r2SCAN+rVV10 gives amorphous Zn30Sn27Al22Ga21 oxide (remark: a learned potential made the glass) a gravimetric density of 5.429 g/cm³, a modulus of elasticity of 119.400 GPa, an average cation coordination number of 4.914, an average distance between bonded atoms of 1.964 Å and a formation energy per atom (E_form) of -2.087 eV/atom.
r2SCAN meta-GGA gives monoclinic ZnPdY₂ (P2₁/m) an average Y Bader charge of 1.56 e, an average Pd Bader charge of -1.94 e and an average Zn Bader charge of -1.18 e.
r2SCAN meta-GGA gives rhombohedral ZnPrPO an energy spacing of the two uppermost valence bands of 0.00 eV.
r2SCAN + spin-orbit coupling predicts that valence-band holes in johachidolite (AlCaB₃O₇) has a maximum S²σ/τ at room temperature of 27 ×10¹⁰ W/(m K² s), a maximum S²σ/τ at 600 K of 39 ×10¹⁰ W/(m K² s) and a maximum S²σ/τ at 900 K of 41 ×10¹⁰ W/(m K² s).
r2SCAN + spin-orbit coupling gives monoclinic Cd₄GeSe₆ (Cc) a valence-band spin splitting of 0.00 meV, a valence-band linear Rashba/Dresselhaus spin-splitting coefficient of 0.12 eV Å and a spin-splitting energy ΔE (CB) of 0.00 meV.
MS0 gives trigonal Mo₂V (P3̄m1) a density of states N(E) averaged over approximately E_F ± 0.2 eV of 0.547 states/eV per atom, an average Fermi velocity of 6.434 10⁵ m/s and an E − E(I4/mmm) of 18.71 meV/atom.
r2SCAN meta-GGA gives Ta2Nb5Co6 (R-3m) a bandgap calculated with spin–orbit coupling (SOC) of 0.00 eV.
r2SCAN meta-GGA gives tetragonal Al₄AgLa₂Ge₃ (P4̄m2) an absorptive part of the interband relative permittivity at 3 eV of 19 and an absorptive part of the interband relative permittivity at 5 eV of 7.1.